Calculated properties

Task: estimate the r2SCAN+rVV10 result for LiYI3 (P21/m).
Answer: hole effective mass along the b axis 2.4 m₀ and effective mass of holes at an angle of 6° to [10−1] 6.2 m₀

Q: What does DFT (r2SCAN) give for Zr5Ga2Si2 (Cmce)?
A: The unscreened Drude plasma frequency ħω_p is 2.59 eV, the lowest unscreened intraband plasma energy over electric-field directions is 1.61 eV, the energy of the lowest plasmon mode is 16.80 eV, the total solar absorptance of an opaque surface is 47 %, the daylight transmittance of a 10 nm film is 24 % and the bandwidth of hyperbolic dispersion is 0.00 eV.

Q: What does r2SCAN+rVV10 with HSE06 band edges give for the point defect Ca_Y in YMgAlSe4 (Imma) (remark: further charges may be stable)?
A: The number of unpaired spins in charge state 0 is 1 and the number of unpaired spins in charge state -1 is 0.00.

Task: estimate the r2SCAN with the coupling to phonons result for Sc4TiN5 (C2/m) (spin-orbit: if heavy).
Answer: γ (r2SCAN, with SOC correction if any) 4.81 mJ/(mol K²)

Q: What does r2SCAN+rVV10 give for C16H20AuN4NaO4S6 (P-1)?
A: The distance to the convex hull is 215 meV atom⁻¹, the atomization energy per atom is 4.52 eV per atom, the theoretical density is 2.15 g/cm3 and the formation enthalpy with spin-orbit coupling is -0.212 eV per atom.

Task: estimate the r2SCAN with HSE06 band edges result for the point defect v_Ti in ordered Hf0.875Ti0.125O2 (P1).
Answer: PL FWHM (300 K, electron capture, initial charge -3) 0.76 eV

Task: estimate the r2SCAN+U result for Np(OH)2Cl (P21/m).
Answer: maximum spin moment within an atomic sphere 3.50 μ_B

Q: What does hybrid DFT (HSE06) give for Rb3SmCl6 (P21/c) (remark: 4f levels left out)?
A: The theoretical E_g is 6.7 eV.

Task: estimate the MACE-MPA-0 (machine-learned potential) result for aluminium antimonide (P63/mmc).
Answer: wavenumber of the lowest-lying optical phonon at the Brillouin zone centre (negative if imaginary) 94.35 1/cm

Q: What does DFT (r2SCAN) give for InVO4 (I41/amd)?
A: The 2p-projected electron count per O site in the occupied bands is 4.8 and the VBM-referenced center of mass of the occupied O 2p partial DOS is -2.07 eV.

Task: estimate the DFT (r2SCAN) result for Zn3SnTe4 (I-42m).
Answer: wavenumber of the lowest-lying optical phonon at the Brillouin zone centre (negative if imaginary) 28.74 1/cm

Q: What does r2SCAN+rVV10 give for BiHgCl3 (P-1)?
A: The distance to the convex hull is 46 meV atom⁻¹, the atomization energy per atom is 2.38 eV per atom, the theoretical density is 6.40 g/cm3 and the formation enthalpy with spin-orbit coupling is -0.866 eV per atom.

Task: estimate the r2SCAN+U result for Cu2NiMn3O8 (R-3m) (T = 600 K).
Answer: lattice contribution to the thermal conductivity parallel to a 2.6 W m-1 K-1, lattice thermal conductivity κ_l in the b direction 2.6 W m-1 K-1 and lattice thermal conductivity along [001] 3.1 W m-1 K-1

Q: What does r2SCAN+U give for Ca2HfVO6 (C2/m)?
A: The nearest-neighbour V–O distance is 1.88 Å, the nearest-neighbour Hf–O distance is 2.05 Å and the nearest-neighbour Ca–O distance is 2.35 Å.

Task: estimate the r2SCAN+rVV10 result for La4AsSe3 (Pm-3m).
Answer: volume per atom 28 Å³/atom

Task: estimate the r2SCAN+SOC result for n-type carriers in HoAuGe (P63mc) (remark: The undoped crystal's own electrons and holes change the coefficient by 10 μV/K or more up to 10²¹ per cm³ at 300 K, up to 10²¹ at 600 K and up to 10²¹ at 900 K, and the second set's often at heavier doping and lower temperature too. Those values hang on the overlap, and on giving electrons and holes the same relaxation time. r2SCAN can close a real gap. In the DFT code and without spin-orbit coupling, HSE06 gives these bands no gap).
Answer: Seebeck coefficient α for a doping density of 1e+18/cm³ at 900 K -21 uV/K, Seebeck coefficient α for a doping density of 1e+19/cm³ at 900 K -22 uV/K, Seebeck coefficient α for a doping density of 1e+20/cm³ at 900 K -33 uV/K and Seebeck coefficient α for a doping density of 1e+21/cm³ at 900 K -89 uV/K

Task: estimate the DFT (r2SCAN) result for K4NaPu3O8 (R-3m).
Answer: on-site magnetic moment m_Pu 3.87 μ_B

Q: What does r2SCAN+rVV10 give for Sr2PaScAs4 (P2/m)?
A: The nearest-neighbour Pa–As distance is 2.81 Å, the nearest-neighbour Sc–As distance is 2.81 Å and the nearest-neighbour Sr–As distance is 3.13 Å.

Task: estimate the DFT (r2SCAN) result for Ti4Sb2P (Pbam).
Answer: volume per atom 19 Å³/atom

Q: What does DFT (PBEsol) give for MnZn3Se4 (P-42m)?
A: The θ_D^el is 250.9 K.

Q: What does r2SCAN+rVV10 shifted to the HSE06 gap give for K2AgSnCl8 (P-1)?
A: The refractive index at 589 nm at 48° to the c axis is 1.72, the refractive index at 589 nm in a direction 41° from the b axis is 1.91 and the refractive index at 589 nm in a direction 51° from the b axis is 2.01.

Q: What does SG4 give for Au2CuSn (R3m) (-0.5% biaxial strain in the (10-10) plane)?
A: The theoretical E_g is 0.0 eV.

Task: estimate the r2SCAN+rVV10 result for KNaSnS3 (Cmcm).
Answer: formation energy from the elements -1.0 eV per atom

Task: estimate the DFT (r2SCAN) result for Cs2Tl3Sb (C2/c).
Answer: mean Bader charge on cesium atoms 0.71 e, mean Bader charge on thallium atoms -0.20 e and mean Bader charge on antimony atoms -0.82 e

Task: estimate the DFT (r2SCAN) result for Ta3FeRh2 (P4/mmm) (remark: without LO-TO splitting).
Answer: highest Γ-point phonon frequency 197 1/cm

Task: estimate the r2SCAN+U result for perovskite Mn2CrSbO6(101).
Answer: E_vac − E_VBM 5.5 eV

Q: What does PET-OMat-S (machine-learned potential) give for TiNb5 (P-6m2)?
A: The volume per atom is 18 Å³/atom.

Q: What does hybrid DFT (HSE06) give for interstitial carbon (C_i) diffusion in α-quartz germanium(IV) oxide (+4 charge state) (remark: r2SCAN's barrier changed by +0.40 eV from the smaller supercell to the larger, so it may not be converged in the cell's size; In r2SCAN a form with the displaced host atom further from the guest, or the host further rearranged, lies up to 0.3 eV below the lowest compact form)?
A: The migration barrier for 3D percolation is 1.59 eV.

Task: estimate the TM result for LaTlOSe2 (Aem2).
Answer: formation energy from the elements -1.7 eV per atom

Q: What does r2SCAN+U shifted to the HSE06 gap give for SrNiF4 (Cmc21)?
A: The n_∞ is 1.51, the clamped-ion dielectric permittivity ε(∞) is 2.28, the refractive index n (λ = 589 nm) is 1.52, the long-wavelength birefringence is 0.026, the Δn at 589 nm is 0.028 and the ν_d is 79.

Task: estimate the DFT (r2SCAN) result for Tl2ReF6 (P-3m1).
Answer: effective mass of conduction electrons within the a–b plane 15 m₀ and electron effective mass along the c axis 40 m₀

Q: What does DFT (r2SCAN) give for HfCu2Zn (Fm-3m)?
A: The imaginary dielectric function ε_2 (interband only) at 3 eV is 9.3 and the imaginary dielectric function ε_2 (interband only) at 5 eV is 11.